Compound & Space group & Theory & Result \\
\hline
monoclinic NaPtO(SO$_{4}$) & C2/c, monoclinic & DFT-r2SCAN & unit cell volume 426.2 Å³; number of formula units Z 4; volume per atom 13.32 Å³ \\
orthorhombic LiCaAs & Pnma, orthorhombic & r²SCAN+rVV10 & unit cell volume 242.6 Å³; number of atoms in the cell 12; volume per atom 20.22 Å³ \\
cubic Rh$_{2}$ZnGe & Fm-3m, cubic & rev-vdW-DF2 & unit cell volume (16 atoms) 219.9 Å³ \\
cubic TiMnCoGe & F-43m, cubic & DFT-PBEsol & unit cell volume (16 atoms) 189.4 Å³ \\
tetragonal Ag$_{6}$AuIn & P4/mmm, tetragonal & DFT-r2SCAN & unit cell volume 142.7 Å³; number of formula units Z 1; volume per atom 17.84 Å³ \\
Sc2TaNb20S40 & P-1 & DFT (LDA) & unit cell volume (Z = 1) 1143 Å³ \\
Fe2P-type Pd$_{2}$Si & - & PET-OMat-S (machine-learned potential) & unit cell volume 129.7 Å³; number of atoms in the cell 9 \\
CsLiAu2Te2 & Cccm, No. 66 & r²SCAN+rVV10 & unit cell volume 748.8 Å³; number of atoms in the cell 24 \\
B2 TiZn & Pm-3m, cubic & DFT-PBE & unit cell volume (2 atoms) 31.00 Å³; volume per atom 15.50 Å³ \\
Nb3Ru3Ir2 & Pmmm & DFT-r2SCAN & unit cell volume 122.4 Å³; number of atoms in the cell 8 \\
tetragonal La$_{2}$CuAu$_{3}$In$_{4}$ & P-4m2, tetragonal & PET-MAD-S 1.6 (machine-learned potential) & unit cell volume 231.6 Å³; number of formula units Z 1; volume per atom 23.16 Å³ \\
zinc-blende MnTe & - & DFT-PBEsol & unit cell volume (8 atoms) 242.2 Å³ \\
orthorhombic GdScTa$_{2}$B$_{6}$ & Amm2, orthorhombic & DFT-r2SCAN & unit cell volume 224.8 Å³; number of atoms in the cell 20 \\
orthorhombic Al$_{3}$BO$_{6}$ & Pmn2$_{1}$, orthorhombic & r²SCAN+U & unit cell volume (20 atoms) 167.4 Å³ \\
hexagonal LiTlO & P6$_{3}$mc, hexagonal & r²SCAN+D3(BJ) & unit cell volume 96.84 Å³; number of formula units Z 2 \\
cubic SrH$_{2}$ & Fm-3m, cubic & PET-OMat-S (machine-learned potential) & unit cell volume 202.6 Å³; number of formula units Z 4; volume per atom 16.89 Å³ \\